| crystal | space group | theory | real part of the relative permittivity at 633 nm | imaginary dielectric function ε2(633 nm) |
|---|---|---|---|---|
| Ca₂AgAu | Amm2, No. 38 | r²SCAN | -5.7 | 11 |
| SrPdBi₂ | P4/nmm, No. 129 | r²SCAN+rVV10 | -7.4 | 7.3 |
| Y3Mg3C | Fd-3m | r²SCAN | -6.8 | 16 |
| YMg₉Au₃ | C2/m, No. 12 | r²SCAN | -11 | 19 |
| Ta₂WCu | P4/mmm, No. 123 | r²SCAN | -1.9 | 27 |
| LiBaPd2Ge2 | P-3m1 | r²SCAN | -0.36 | 16 |
| Sc₂TiIr₃ | Cmmm, No. 65 | r²SCAN | 0.06 | 19 |
| MgPdAu | P6₃/mmc, No. 194 | r²SCAN | -8.4 | 12 |
| YbCu₂Si₂ | I4/mmm, No. 139 | r²SCAN | -0.21 | 11 |
| Sr₂Ag₃Ga₄Al | P4̄m2, No. 115 | r²SCAN | -7.9 | 15 |
| Pd₂PtGe | P4/mmm, No. 123 | r²SCAN | 12 | 52 |
| CaY₂Al | Immm, No. 71 | r²SCAN | 0.26 | 15 |
| BaY(BO₃)₂ | R3̄, No. 148 | r²SCAN | 1.5 | 0.58 |
| CaYMgAl | F4̄3m, No. 216 | r²SCAN | -3.1 | 21 |
| Mn₂VAl | P4/mmm, No. 123 | r²SCAN | 6.7 | 16 |
| BaYbCdP₂ | Cmc2₁, No. 36 | r²SCAN+rVV10 | 12 | 3.1 |
| Ta₃WRu₂ | Imma, No. 74 | r²SCAN | 7.8 | 33 |
| CaTaGe3 | P63/mmc | r²SCAN | 4.7 | 21 |
| Sc₃OsC₃ | Cmcm, No. 63 | r²SCAN | 6.5 | 11 |
| LaPt₂Al₄Si | P4/nmm, No. 129 | r²SCAN | -0.09 | 12 |
| YCr₂Si₂C | P4/mmm, No. 123 | r²SCAN | 4.8 | 14 |
| Sr3Rh4Pb13 | Pm-3n | r²SCAN | -6.7 | 23 |
| Cu₆ZnSn | P6̄m2, No. 187 | r²SCAN | -11 | 5.8 |
| Y₅As₄Te | C2/m, No. 12 | r²SCAN+rVV10 | 10 | 6.1 |